Computed values

Q: What does r2SCAN+U give for RuV2O5 (R-3m)?
A: The unit cell volume (hexagonal axes) is 278.6 Å³ and the number of atoms in the cell is 24.

Task: estimate the HSE06 hybrid DFT result for YC (Cmcm).
Answer: unit cell volume (Z = 4) 128.2 Å³

Task: estimate the r2SCAN meta-GGA result for Zr4NbC4 (I4/m).
Answer: unit cell volume 253.8 Å³, number of formula units Z 2 and volume per atom 14.10 Å³

Q: What does r2SCAN meta-GGA give for ScPtGe (P-62m)?
A: The unit cell volume is 156.0 Å³ and the number of atoms in the cell is 9.

Task: estimate the r2SCAN+rVV10 result for KSbSeS (P1).
Answer: unit cell volume (8 atoms) 238.6 Å³ and volume per atom 29.83 Å³

Task: estimate the DFT (PBE) result for Ba2RuNbO6 (Fm-3m).
Answer: unit cell volume 543.0 Å³ and number of atoms in the cell 40

Q: What does OFR2 give for TaPd8 (I4/mmm)?
A: The unit cell volume is 266.0 Å³, the number of formula units Z is 2 and the volume per atom is 14.78 Å³.

Q: What does r2SCAN+rVV10 give for Mg2HfO4 (Imma)?
A: The unit cell volume (28 atoms) is 325.1 Å³.

Q: What does r2SCAN meta-GGA give for NiB3 (P2_1)?
A: The unit cell volume is 632.0 Å³ and the number of formula units Z is 20.

Q: What does DFT (PBEsol) give for Ta3Nb2C5 (Cm)?
A: The unit cell volume (20 atoms) is 226.7 Å³.

Q: What does rVV10 give for Y2ZnCo3 (R-3m) (remark: doubtful)?
A: The unit cell volume (hexagonal axes, 18 atoms) is 294.8 Å³.

Task: estimate the HSE06 hybrid DFT result for ilmenite-type ZnSiO3.
Answer: unit cell volume (hexagonal axes) 269.2 Å³, number of atoms in the cell 30 and volume per atom 8.973 Å³